Computed values

Compound & Symmetry & Theory & Result \\
\hline
GaSiTe$_4$ & I-4 & r2SCAN+rVV10 & V$_{zz}$ at the Ga nucleus 1.42 ×10²¹ V/m²; electric field gradient asymmetry η at the gallium nucleus 0.00; Ga NQCC (absolute value) 5.88 MHz; Ga NQR frequency ν$_{NQR}$ (highest line) 2.94 MHz; V$_{zz}$ at the Si nucleus 0.40 ×10²¹ V/m²; electric field gradient asymmetry η at the silicon nucleus 0.00 \\
palladium tin antimonide (Pd$_8$Sn$_2$Sb) & C2/m & r2SCAN & V$_{zz}$ at the Sn nucleus 8.45 ×10²¹ V/m²; electric field gradient asymmetry η at the tin nucleus 0.73; V$_{zz}$ at the Sb nucleus -9.48 ×10²¹ V/m²; electric field gradient asymmetry η at the antimony nucleus 0.29; Sb NQCC (absolute value) 124 MHz; Sb NQR frequency ν$_{NQR}$ (highest line) 36.7 MHz \\
thallium manganese tin fluoride (Tl$_3$Mn$_2$SnF$_9$) & P-3m1 & r2SCAN+U & V$_{zz}$ at the Mn nucleus 0.47 ×10²¹ V/m²; electric field gradient asymmetry η at the manganese nucleus 0.00; Mn NQCC (absolute value) 3.73 MHz; Mn NQR frequency ν$_{NQR}$ (highest line) 1.12 MHz; V$_{zz}$ at the Sn nucleus -3.10 ×10²¹ V/m²; electric field gradient asymmetry η at the tin nucleus 0.00 \\
yttrium nickel boride (YNiB$_4$) & I4/mmm & r2SCAN & V$_{zz}$ at the Ni nucleus -3.46 ×10²¹ V/m²; electric field gradient asymmetry η at the nickel nucleus 0.79; Ni NQCC (absolute value) 13.6 MHz; Ni NQR frequency ν$_{NQR}$ (highest line) 7.45 MHz \\
Hf-Zr-Al compound Hf$_3$Zr$_3$Al$_2$ & R32 & r2SCAN & V$_{zz}$ at the Hf nucleus 26.5 ×10²¹ V/m²; electric field gradient asymmetry η at the hafnium nucleus 0.00; Hf NQCC (absolute value) 2156 MHz; Hf NQR frequency ν$_{NQR}$ (highest line) 462 MHz; V$_{zz}$ at the Zr nucleus 12.8 ×10²¹ V/m²; electric field gradient asymmetry η at the zirconium nucleus 0.00 \\
AsSeTe & C2/m & r2SCAN+rVV10 & V$_{zz}$ at the As nucleus -8.95 ×10²¹ V/m²; electric field gradient asymmetry η at the arsenic nucleus 0.22; As NQCC (absolute value) 67.3 MHz; As NQR frequency ν$_{NQR}$ (highest line) 33.9 MHz; V$_{zz}$ at the Te nucleus 47.1 ×10²¹ V/m²; electric field gradient asymmetry η at the tellurium nucleus 0.11 \\
Ti-Au-Zn compound Ti$_2$AuZn$_6$ & Cmmm & r2SCAN & V$_{zz}$ at the Ti nucleus 3.02 ×10²¹ V/m²; electric field gradient asymmetry η at the titanium nucleus 0.68; Ti NQCC (absolute value) 18.1 MHz; Ti NQR frequency ν$_{NQR}$ (highest line) 3.68 MHz \\
Hf-Mn-Cu compound Hf$_2$MnCu & P4/mmm & r2SCAN & V$_{zz}$ at the Hf nucleus -0.06 ×10²¹ V/m²; electric field gradient asymmetry η at the hafnium nucleus 0.00; Hf NQCC (absolute value) 5.02 MHz; Hf NQR frequency ν$_{NQR}$ (highest line) 1.08 MHz; V$_{zz}$ at the Mn nucleus -0.40 ×10²¹ V/m²; electric field gradient asymmetry η at the manganese nucleus 0.00 \\
La$_6$SSb$_5$ & C2/m & r2SCAN+rVV10 & V$_{zz}$ at the S nucleus 0.16 ×10²¹ V/m²; electric field gradient asymmetry η at the sulfur nucleus 0.30; S NQCC (absolute value) 0.261 MHz; S NQR frequency ν$_{NQR}$ (highest line) 0.133 MHz \\
barium calcium indium oxide (BaCa$_2$In$_6$O$_{12}$) & P-6 & r2SCAN & V$_{zz}$ at the Ba nucleus 31.2 ×10²¹ V/m²; electric field gradient asymmetry η at the barium nucleus 0.00; Ba NQCC (absolute value) 178 MHz; Ba NQR frequency ν$_{NQR}$ (highest line) 89.1 MHz \\
La-Mg-Pd compound La$_3$MgPd$_2$ & P4/mmm & r2SCAN & V$_{zz}$ at the Mg nucleus 0.13 ×10²¹ V/m²; electric field gradient asymmetry η at the magnesium nucleus 0.00; Mg NQCC (absolute value) 0.626 MHz; Mg NQR frequency ν$_{NQR}$ (highest line) 0.188 MHz; V$_{zz}$ at the Pd nucleus -0.92 ×10²¹ V/m²; electric field gradient asymmetry η at the palladium nucleus 0.00 \\
B$_2$CPu & R-3m & r2SCAN & V$_{zz}$ at the B nucleus 1.10 ×10²¹ V/m²; electric field gradient asymmetry η at the boron nucleus 0.89; B NQCC (absolute value) 1.08 MHz; B NQR frequency ν$_{NQR}$ (highest line) 0.609 MHz; V$_{zz}$ at the C nucleus -2.60 ×10²¹ V/m²; electric field gradient asymmetry η at the carbon nucleus 0.92 \\
strontium platinum rhodium oxide (SrPtRhO$_6$) & P312 & r2SCAN & V$_{zz}$ at the Sr nucleus -4.40 ×10²¹ V/m²; electric field gradient asymmetry η at the strontium nucleus 0.00; Sr NQCC (absolute value) 32.4 MHz; Sr NQR frequency ν$_{NQR}$ (highest line) 5.40 MHz; V$_{zz}$ at the Rh nucleus 3.51 ×10²¹ V/m²; electric field gradient asymmetry η at the rhodium nucleus 0.00 \\
Rb$_2$Cu(H$_2$P$_2$O$_7$)$_2$·2H$_2$O & P-1 & r2SCAN+U & V$_{zz}$ at the Rb nucleus -3.16 ×10²¹ V/m²; electric field gradient asymmetry η at the rubidium nucleus 0.35; Rb NQCC (absolute value) 10.2 MHz; Rb NQR frequency ν$_{NQR}$ (highest line) 5.20 MHz; V$_{zz}$ at the Cu nucleus -24.5 ×10²¹ V/m²; electric field gradient asymmetry η at the copper nucleus 0.11 \\
AgAl & P4/nmm & r2SCAN & V$_{zz}$ at the Ag nucleus -4.99 ×10²¹ V/m²; electric field gradient asymmetry η at the silver nucleus 0.00; V$_{zz}$ at the Al nucleus -1.69 ×10²¹ V/m²; electric field gradient asymmetry η at the aluminum nucleus 0.00; Al NQCC (absolute value) 5.99 MHz; Al NQR frequency ν$_{NQR}$ (highest line) 1.80 MHz \\
CaNbO$_6$Sb & P-31c & r2SCAN & V$_{zz}$ at the Ca nucleus -0.041 ×10²¹ V/m²; electric field gradient asymmetry η at the calcium nucleus 0.00; Ca NQCC (absolute value) 0.041 MHz; Ca NQR frequency ν$_{NQR}$ (highest line) 0.009 MHz; V$_{zz}$ at the Nb nucleus 5.70 ×10²¹ V/m²; electric field gradient asymmetry η at the niobium nucleus 0.00 \\
Y2ZrIr3 & P63/mmc & r2SCAN & V$_{zz}$ at the Y nucleus 3.47 ×10²¹ V/m²; electric field gradient asymmetry η at the yttrium nucleus 0.00; V$_{zz}$ at the Zr nucleus -11.9 ×10²¹ V/m²; electric field gradient asymmetry η at the zirconium nucleus 0.00; Zr NQCC (absolute value) 50.8 MHz; Zr NQR frequency ν$_{NQR}$ (highest line) 15.2 MHz \\
K3Sr2AmO6 & C2/m & r2SCAN & V$_{zz}$ at the Sr nucleus 8.49 ×10²¹ V/m²; electric field gradient asymmetry η at the strontium nucleus 0.02; Sr NQCC (absolute value) 62.6 MHz; Sr NQR frequency ν$_{NQR}$ (highest line) 10.4 MHz \\
scandium gold carbide (Sc$_3$AuC) & P-6 & r2SCAN & V$_{zz}$ at the C nucleus 1.52 ×10²¹ V/m²; electric field gradient asymmetry η at the carbon nucleus 0.00 \\
francium indium iodide (FrIn$_3$I$_8$) & P-3m1 & r2SCAN+rVV10 & V$_{zz}$ at the Fr nucleus -12.6 ×10²¹ V/m²; electric field gradient asymmetry η at the francium nucleus 0.00 \\
Ca3TaO6 & R-3 & r2SCAN & V$_{zz}$ at the Ca nucleus -1.83 ×10²¹ V/m²; electric field gradient asymmetry η at the calcium nucleus 0.20; Ca NQCC (absolute value) 1.81 MHz; Ca NQR frequency ν$_{NQR}$ (highest line) 0.386 MHz \\
potassium thallium iodide (KTl$_2$I$_3$) & Immm & r2SCAN+rVV10 & V$_{zz}$ at the K nucleus -0.034 ×10²¹ V/m²; electric field gradient asymmetry η at the potassium nucleus 0.25; K NQCC (absolute value) 0.050 MHz; K NQR frequency ν$_{NQR}$ (highest line) 0.025 MHz; V$_{zz}$ at the Tl nucleus -0.93 ×10²¹ V/m²; electric field gradient asymmetry η at the thallium nucleus 0.22 \\
Sc-Fe-Ga compound Sc$_8$Fe$_2$Ga & C2/m & r2SCAN & V$_{zz}$ at the Fe nucleus 2.59 ×10²¹ V/m²; electric field gradient asymmetry η at the iron nucleus 0.37; V$_{zz}$ at the Ga nucleus 4.91 ×10²¹ V/m²; electric field gradient asymmetry η at the gallium nucleus 0.32; Ga NQCC (absolute value) 20.3 MHz; Ga NQR frequency ν$_{NQR}$ (highest line) 10.3 MHz \\
barium tin arsenide (BaSnAs$_2$) & I-42d & r2SCAN+rVV10 & V$_{zz}$ at the As nucleus -16.1 ×10²¹ V/m²; electric field gradient asymmetry η at the arsenic nucleus 0.99; As NQCC (absolute value) 121 MHz; As NQR frequency ν$_{NQR}$ (highest line) 69.6 MHz \\
B6 Dy1 Ni12 & R3̄m & r2SCAN & V$_{zz}$ at the B nucleus 0.60 ×10²¹ V/m²; electric field gradient asymmetry η at the boron nucleus 0.47; B NQCC (absolute value) 0.586 MHz; B NQR frequency ν$_{NQR}$ (highest line) 0.304 MHz \\
Br$_3$CdClK$_2$ & Immm & r2SCAN+rVV10 & V$_{zz}$ at the Cl nucleus 10.8 ×10²¹ V/m²; electric field gradient asymmetry η at the chlorine nucleus 0.23; Cl NQCC (absolute value) 21.3 MHz; Cl NQR frequency ν$_{NQR}$ (highest line) 10.8 MHz \\
La$_4$PSbTe$_2$ & P2/m & r2SCAN+rVV10 & V$_{zz}$ at the Sb nucleus 1.50 ×10²¹ V/m²; electric field gradient asymmetry η at the antimony nucleus 0.12; Sb NQCC (absolute value) 19.7 MHz; Sb NQR frequency ν$_{NQR}$ (highest line) 5.91 MHz; V$_{zz}$ at the P nucleus 0.38 ×10²¹ V/m²; electric field gradient asymmetry η at the phosphorus nucleus 0.52 \\
titanium iridium selenide (TiIrSe$_4$) & C2/m & r2SCAN+rVV10 & V$_{zz}$ at the Ti nucleus -4.03 ×10²¹ V/m²; electric field gradient asymmetry η at the titanium nucleus 0.69; Ti NQCC (absolute value) 24.1 MHz; Ti NQR frequency ν$_{NQR}$ (highest line) 4.90 MHz \\
RaSrCu3AmO7 & Pmm2 & r2SCAN+U & V$_{zz}$ at the Ra nucleus 29.2 ×10²¹ V/m²; electric field gradient asymmetry η at the radium nucleus 0.40; V$_{zz}$ at the Sr nucleus -5.98 ×10²¹ V/m²; electric field gradient asymmetry η at the strontium nucleus 0.76; Sr NQCC (absolute value) 44.1 MHz; Sr NQR frequency ν$_{NQR}$ (highest line) 7.00 MHz \\
Ru-Ir compound RuIr$_5$ & Cmmm & r2SCAN & V$_{zz}$ at the Ru nucleus -0.73 ×10²¹ V/m²; electric field gradient asymmetry η at the ruthenium nucleus 0.44; Ru NQCC (absolute value) 8.10 MHz; Ru NQR frequency ν$_{NQR}$ (highest line) 2.35 MHz \\
Sr-Ca-Sn compound SrCaSn & Pnma & r2SCAN & V$_{zz}$ at the Sr nucleus 2.71 ×10²¹ V/m²; electric field gradient asymmetry η at the strontium nucleus 0.45; Sr NQCC (absolute value) 20.0 MHz; Sr NQR frequency ν$_{NQR}$ (highest line) 3.27 MHz; V$_{zz}$ at the Ca nucleus 0.79 ×10²¹ V/m²; electric field gradient asymmetry η at the calcium nucleus 0.19 \\
C$_{24}$H$_{44}$Cu$_2$O$_{10}$ & P-1 & r2SCAN+rVV10 & V$_{zz}$ at the Cu nucleus -13.2 ×10²¹ V/m²; electric field gradient asymmetry η at the copper nucleus 0.01; Cu NQCC (absolute value) 70.5 MHz; Cu NQR frequency ν$_{NQR}$ (highest line) 35.2 MHz \\